Task: estimate the r²SCAN+U result for Cu2V2O7 in P21/c.
Answer: shear modulus of elasticity 42 GPa and modulus of elasticity in tension 107 GPa

Q: What does r2SCAN give for Be$_2$GeSiN$_4$ in I$\bar{4}$?
A: The shear modulus of elasticity is 170 GPa, the modulus of elasticity in tension is 407 GPa, the Poisson's ratio is 0.20, the crystallographic density D$_x$ is 4.15 g/cc, the bulk modulus B is 223 GPa and the universal anisotropy index A^U is 0.63.

Task: estimate the r²SCAN+D4 result for Sb$_4$As$_3$ in R$\bar{3}$m.
Answer: shear modulus of elasticity 28 GPa and modulus of elasticity in tension 67 GPa

Q: What does r²SCAN+rVV10 give for Ca$_3$SbAs in Pmmn?
A: The shear modulus of elasticity is 27.2 GPa, the modulus of elasticity in tension is 67.5 GPa, the Poisson's ratio is 0.24, the crystallographic density D$_x$ is 3.55 g/cc, the bulk modulus B is 42.4 GPa and the universal anisotropy index A^U is 0.26.

Task: estimate the r2SCAN result for SrTiNbIr2 in I-4m2.
Answer: shear modulus of elasticity 47.0 GPa, modulus of elasticity in tension 127 GPa, Poisson's ratio 0.35, crystallographic density D$_x$ 9.81 g/cc, bulk modulus B 137 GPa and universal anisotropy index A^U 0.22

Q: What does r2SCAN give for rhodium trifluoride in R$\bar{3}$c?
A: The shear modulus of elasticity is 39.7 GPa, the modulus of elasticity in tension is 99.7 GPa, the Poisson's ratio is 0.26, the crystallographic density D$_x$ is 5.67 g/cc, the bulk modulus B is 66.6 GPa and the universal anisotropy index A^U is 2.8.

Task: estimate the r2SCAN result for Cu$_3$HfTa$_3$O$_{12}$ in R$\bar{3}$.
Answer: shear modulus of elasticity 70 GPa and modulus of elasticity in tension 181 GPa

Task: estimate the r2SCAN result for MoCoGe in Pnma.
Answer: shear modulus of elasticity 95 GPa and modulus of elasticity in tension 251 GPa

Task: estimate the r²SCAN+U result for GaVF$_5$ in C2/c.
Answer: shear modulus of elasticity 42 GPa and modulus of elasticity in tension 105 GPa

Q: What does r2SCAN give for NbAs in I41md?
A: The shear modulus of elasticity is 97 GPa and the modulus of elasticity in tension is 245 GPa.

Q: What does r2SCAN give for Y$_8$CuSe$_4$S$_3$ in R$\bar{3}$m?
A: The shear modulus of elasticity is 43.8 GPa, the modulus of elasticity in tension is 111 GPa, the Poisson's ratio is 0.27, the crystallographic density D$_x$ is 5.38 g/cc, the bulk modulus B is 80.5 GPa and the universal anisotropy index A^U is 1.3.

Task: estimate the r²SCAN+rVV10 result for SrMgH$_4$ in Cmc2$_1$.
Answer: shear modulus of elasticity 30 GPa and modulus of elasticity in tension 72 GPa

Task: estimate the r²SCAN+rVV10 result for La$_4$As$_2$N$_2$Se in C2/m.
Answer: shear modulus of elasticity 28.0 GPa, modulus of elasticity in tension 69.8 GPa, Poisson's ratio 0.24, crystallographic density D$_x$ 5.48 g/cc, bulk modulus B 41.9 GPa and universal anisotropy index A^U 0.90

Task: estimate the r2SCAN result for Ba$_2$Cu$_6$As$_5$ in I4/mmm.
Answer: shear modulus of elasticity 28.7 GPa, modulus of elasticity in tension 75.5 GPa, Poisson's ratio 0.32, crystallographic density D$_x$ 6.71 g/cc, bulk modulus B 67.4 GPa and universal anisotropy index A^U 0.91

Task: estimate the r2SCAN result for L10 FeNi in P4/mmm.
Answer: shear modulus of elasticity 83 GPa and modulus of elasticity in tension 219 GPa

Q: What does r2SCAN give for Ba2Pd4AgGe3 in P-4m2?
A: The shear modulus of elasticity is 20.6 GPa, the modulus of elasticity in tension is 57.0 GPa, the Poisson's ratio is 0.39, the crystallographic density D$_x$ is 7.96 g/cc, the bulk modulus B is 83.7 GPa and the universal anisotropy index A^U is 1.0.

Q: What does r2SCAN give for La$_4$AgGeN in Cmcm?
A: The shear modulus of elasticity is 25.3 GPa, the modulus of elasticity in tension is 67.0 GPa, the Poisson's ratio is 0.32, the crystallographic density D$_x$ is 6.37 g/cc, the bulk modulus B is 63.2 GPa and the universal anisotropy index A^U is 0.84.

Task: estimate the r2SCAN result for FeIr in Cm.
Answer: shear modulus of elasticity 108 GPa, modulus of elasticity in tension 280 GPa, Poisson's ratio 0.30, crystallographic density D$_x$ 15.5 g/cc, bulk modulus B 235 GPa and universal anisotropy index A^U 0.20

Q: What does r²SCAN+U+rVV10 give for Mn$_5$SnO$_{12}$ in C2/m?
A: The shear modulus of elasticity is 52.6 GPa, the modulus of elasticity in tension is 129 GPa, the Poisson's ratio is 0.23, the crystallographic density D$_x$ is 4.98 g/cc, the bulk modulus B is 44.3 GPa and the universal anisotropy index A^U is 11.

Q: What does r2SCAN give for Y$_4$Ti$_3$O$_{12}$ in P1?
A: The shear modulus of elasticity is 76 GPa and the modulus of elasticity in tension is 195 GPa.

Task: estimate the r2SCAN result for MoAl in P4/nmm.
Answer: shear modulus of elasticity 110 GPa and modulus of elasticity in tension 275 GPa

Task: estimate the r²SCAN+rVV10 result for C$_{13}$H$_{18}$N$_2$OS in Cc.
Answer: shear modulus of elasticity 5.1 GPa, modulus of elasticity in tension 13.3 GPa, Poisson's ratio 0.31, crystallographic density D$_x$ 1.36 g/cc, bulk modulus B 11.6 GPa and universal anisotropy index A^U 1.8

Task: estimate the r²SCAN+U result for Na3Co(CO3)(PO4) in P21.
Answer: shear modulus of elasticity 21.5 GPa, modulus of elasticity in tension 58.7 GPa, Poisson's ratio 0.36, crystallographic density D$_x$ 3.14 g/cc, bulk modulus B 68.9 GPa and universal anisotropy index A^U 7.8

Task: estimate the r2SCAN result for SrSc2Ni9 in R-3m.
Answer: shear modulus of elasticity 60.8 GPa, modulus of elasticity in tension 160 GPa, Poisson's ratio 0.31, crystallographic density D$_x$ 7.17 g/cc, bulk modulus B 143 GPa and universal anisotropy index A^U 0.37